DFT results

- VLaN₃ (P1): DFT (r2SCAN) bulk elastic modulus 130 GPa
- Pb2ScOsO6 (C2/m): DFT (r2SCAN) bulk elastic modulus 172 GPa
- NbLaSr₂O₆ (C2/m): SevenNet-0 (machine-learned potential) bulk elastic modulus 118 GPa
- LiBa4AgC2O10 (I-42m): MACE-MPA-0 (machine-learned potential) bulk elastic modulus 59 GPa
- InPt₂Mg (Pmm2): DFT-PBEsol bulk elastic modulus 153 GPa
- monoclinic TbO₂H: DFT (r2SCAN) bulk elastic modulus 118 GPa
- Ga3Al3N2As4 (P3m1): MACE-MPA-0 (machine-learned potential) bulk elastic modulus 77 GPa
- Zn₂Au₂AgMg (P3̄m1): DFT (r2SCAN) bulk elastic modulus 104 GPa
- Sn₂In₂Pt₁₅Hf (P4/mmm): DFT (r2SCAN) bulk elastic modulus 225 GPa
- calcite-type GaBO₃: r²SCAN+rVV10 bulk elastic modulus 220 GPa
- NiZnBa₂O₅ (Pmc2₁): r²SCAN+U bulk elastic modulus 88 GPa
- Y3Ag4Al2 (C2/m): DFT (r2SCAN) bulk elastic modulus 77 GPa